Crystal  Space group  System  Method  Shortest distance between the two Cu atoms [Å]
CuAu₁₁Si₂  Cm, no. 8  dopants close together  r2SCAN  2.891